Task: estimate the r2SCAN meta-GGA result for Ca migration by the vacancy mechanism in BN in F-43m (zinc-blende, on B's site, paired with a vacancy of B, charge -4).
Answer: migration barrier (in all three dimensions) 4.05 eV

Q: What does HSE06 hybrid DFT give for Ge hopping between interstitial positions in bixbyite indium oxide in Ia-3 (charge state +4) (remark: r2SCAN's barrier changed by -0.67 eV from the smaller supercell to the larger, so it may not be converged in the cell's size)?
A: The migration barrier (in all three dimensions) is 1.16 eV.

Task: estimate the r2SCAN meta-GGA result for Mg migration by the vacancy mechanism in ZnO (wurtzite, on Zn's site, paired with a vacancy of Zn, charge -2) (remark: this method missed its lab check).
Answer: migration barrier (within the (0 0 1) plane) 1.00 eV

Q: What does HSE06 hybrid DFT give for Hf hopping between interstitial positions in bixbyite yttrium oxide in Ia-3 (charge state +4) (remark: r2SCAN's barrier changed by -0.49 eV from the smaller supercell to the larger, so it may not be converged in the cell's size; In r2SCAN a form with the displaced host atom further from the guest, or the host further rearranged, lies up to 0.4 eV below the lowest compact form)?
A: The migration barrier (in all three dimensions) is 1.65 eV.

Q: What does HSE06 on a learned potential's paths give for Al hopping between interstitial positions in Ga7AlAs8 in F-43m (ion charge: 3, path: the easiest)?
A: The migration barrier is 0.99 eV.

Task: estimate the CCSD(T) embedded in RPA+ result for Be hopping between interstitial positions in GaAs (gallium arsenide) (charge state +2) (remark: The region's orbitals weren't clearly set apart from the rest in both structures, so the two regions may not be alike).
Answer: migration barrier (in all three dimensions) 0.75 eV

Task: estimate the HSE06 hybrid DFT result for Ta hopping between interstitial positions in ZnTe (zinc telluride) (charge state +2, unpaired electrons: 3) (remark: The search reached its limit of time before it had tried every likely hop, so a lower path is likelier than usual; If the spin changes on the way, to 1 unpaired electrons, the barrier in r2SCAN could be as low as 1.74 eV; this method missed its lab check).
Answer: migration barrier (in all three dimensions) 2.04 eV

Q: What does HSE06 hybrid DFT give for Ti-vacancy-assisted migration of Ti-site Ga in rutile titanium dioxide in P42/mnm (charge state -5) (remark: The guest and the vacancy have formal charges of one sign, so they may repel, and be kept together only by the definition)?
A: The migration barrier (within the (0 0 1) plane) is 1.43 eV and the top of the highest hop in which the guest moves is 1.43 eV.

Task: estimate the RPA+ on HSE06's orbitals result for O-vacancy-assisted migration of O-site N in α-quartz silica (charge state -1) (remark: At the highest saddle the closed shell isn't the lowest electronic state; this method missed its lab check).
Answer: migration barrier (along [0 0 1]) 4.92 eV

Task: estimate the HSE06 hybrid DFT result for Ti migration by the interstitial mechanism in Si in Fd-3m (diamond-cubic, charge 0, unpaired electrons: 2).
Answer: migration barrier (in all three dimensions) 1.80 eV

Q: What does r2SCAN on a learned potential's paths give for Zn hopping between interstitial positions in ZnInGaO4 (indium gallium zinc oxide) in R3m (ion charge: 2, path: the easiest)?
A: The migration barrier is 0.47 eV.

Q: What does r2SCAN meta-GGA give for As migration by the interstitial mechanism in HfO2 (monoclinic, charge -1) (remark: this method missed its lab check)?
A: The migration barrier (within the (1 0 0) plane) is 1.73 eV.

Q: What does r2SCAN meta-GGA give for Al-vacancy-assisted migration of Al-site Ge in AlN (aluminum nitride) (charge state -2) (remark: this method missed its lab check)?
A: The migration barrier (within the (0 0 1) plane) is 2.49 eV.

Q: What does HSE06 hybrid DFT give for Zr hopping between interstitial positions in zircon-type hafnium silicate in I41/amd (charge state +4)?
A: The migration barrier (along [0 0 1]) is 1.47 eV.

Q: What does CCSD(T) embedded in RPA+ give for O migration by the interstitial mechanism in GaSb (zinc-blende, charge 0) (remark: The region's orbitals weren't clearly set apart from the rest in both structures, so the two regions may not be alike)?
A: The migration barrier (in all three dimensions) is 1.34 eV.

Task: estimate the RPA+ on r2SCAN's orbitals result for Co hopping between interstitial positions in 4H-silicon carbide (charge state 0, unpaired electrons: 1) (remark: this method missed its lab check).
Answer: migration barrier (within the (0 0 1) plane) 1.99 eV

Q: What does HSE06 hybrid DFT give for Ni migration by the interstitial mechanism in BAs in F-43m (zinc-blende, charge 0)?
A: The migration barrier (in all three dimensions) is 1.09 eV.

Task: estimate the r2SCAN+U on a learned potential's paths result for Ni migration by the vacancy mechanism in NiSb2O4 in P42/mbc (charge: 2, path: the easiest).
Answer: migration barrier 1.26 eV

Q: What does HSE06 hybrid DFT give for As migration by the interstitial mechanism in Sc2O3 in Ia-3 (bixbyite, charge +5) (remark: r2SCAN's barrier changed by -0.57 eV from the smaller supercell to the larger, so it may not be converged in the cell's size)?
A: The migration barrier (in all three dimensions) is 1.60 eV.

Q: What does r2SCAN meta-GGA give for Sn migration by the interstitial mechanism in InP in F-43m (zinc-blende, charge +2)?
A: The migration barrier (in all three dimensions) is 0.94 eV.

Q: What does r2SCAN on a learned potential's paths give for F hopping between interstitial positions in rutile magnesium fluoride in P42/mnm (ion charge: -1, path: the easiest)?
A: The migration barrier is 0.00 eV.

Q: What does HSE06 hybrid DFT give for Cu hopping between interstitial positions in corundum alumina in R-3c (charge state +2, unpaired electrons: 1)?
A: The migration barrier (in all three dimensions) is 2.01 eV.

Q: What does r2SCAN meta-GGA give for Ar hopping between interstitial positions in fluorite-type calcium fluoride in Fm-3m (charge state 0)?
A: The migration barrier (in all three dimensions) is 0.99 eV.

Task: estimate the r2SCAN on a learned potential's paths result for Zr diffusion via vacancies in ZrRhP in Pnma (path: the easiest).
Answer: migration barrier 3.16 eV